Simulation summary

r2SCAN meta-GGA predicts that tetragonal CeRuAsO (P4/nmm, No. 129) has an enthalpy of formation of -2.05 eV per atom.
DFT-LDA gives A15 V3Ga (remark: doubtful: it includes the strain energy of another functional's geometry) an enthalpy of formation of -0.19 eV per atom.
r2SCAN meta-GGA predicts that orthorhombic Ti4PtN2 (Cmcm, No. 63) has an enthalpy of formation of -1.48 eV per atom.
DFT (PBEsol) predicts that monoclinic BeGePAs (Cc, No. 9) has an enthalpy of formation of -0.22 eV per atom.
HSE06+D3 gives 1T-SnSe2 (P-3m1, No. 164) an enthalpy of formation of -0.45 eV per atom. In experiments on SnSe2 (P-3m1), the formation enthalpy is -124.7 kJ/mol, or -0.4308 eV/atom (298 K).
HSE06+D3 gives rock salt CaSe (Fm-3m, No. 225) an enthalpy of formation of -2.34 eV per atom. In the lab, it shows a formation enthalpy of -383.1 kJ/mol, or -1.985 eV/atom (powder, 298.15 K, recalculated from old calorimetry, sample of doubtful quality, solution calorimetry).
DFT (PBEsol) predicts that cubic TaRhNi4 (F-43m, No. 216) has an enthalpy of formation of -0.32 eV per atom.
r2SCAN meta-GGA gives monoclinic La3Y2Rh2 (C2/m, No. 12) an enthalpy of formation of -0.51 eV per atom.
r2SCAN meta-GGA gives triclinic Mg7ZnIn12 (P-1, No. 2) an enthalpy of formation of -0.05 eV per atom.
SG4 predicts that rhombohedral V2CGe (R-3m, No. 166) has an enthalpy of formation of -0.52 eV per atom.
r2SCAN meta-GGA gives a random substitutional alloy of MoxTa1−xB (x = 0.5) (Cmcm, No. 63) an enthalpy of formation of -0.70 eV per atom.
r²SCAN+rVV10 predicts that NaCl-type BaTe has an enthalpy of formation of -2.11 eV per atom. Experiment gives it a formation enthalpy of -266 kJ/mol, or -1.38 eV/atom (NaCl type (B1), 298 K).
SevenNet-l3i5 (machine-learned potential) predicts that trigonal Mg2LaAs2 (P-3m1, No. 164) has an enthalpy of formation of -0.98 eV per atom.
r2SCAN meta-GGA predicts that trigonal Ca6N3IBr2 (P-3m1, No. 164) has an enthalpy of formation of -1.55 eV per atom.
PBE+D3 gives kotoite-type Ni3(BO3)2 (remark: D3 may have made this false) an enthalpy of formation of -1.43 eV per atom.
r2SCAN meta-GGA predicts that orthorhombic Ho2Ir2Si (Immm, No. 71) has an enthalpy of formation of -1.05 eV per atom.
RPA@r²SCAN predicts that rhombohedral TlInF6 (R-3, No. 148) has an enthalpy of formation of -2.25 eV per atom.
r2SCAN meta-GGA gives monoclinic Ac4TiO4Se4 (C2/m, No. 12) an enthalpy of formation of -2.97 eV per atom.
r²SCAN+U gives orthorhombic CsYbCoO3 (Cmcm, No. 63) an enthalpy of formation of -2.21 eV per atom.
MACE-MPA-0 (machine-learned potential) predicts that Mg4IrNiIn2 (P-6m2) has an enthalpy of formation of -0.24 eV per atom.
r²SCAN+rVV10 predicts that monoclinic CmSeBr (P21/c, No. 14) has an enthalpy of formation of -2.05 eV per atom.
r2SCAN meta-GGA predicts that monoclinic Sm2Te4O11 (C2/c, No. 15) has an enthalpy of formation of -1.98 eV per atom.
r²SCAN+rVV10 gives monoclinic Ca2CeThP4 (P2/m, No. 10) an enthalpy of formation of -1.57 eV per atom.
r²SCAN+rVV10 predicts that triclinic C13H17NO3 (P-1, No. 2) has an enthalpy of formation of -0.24 eV per atom.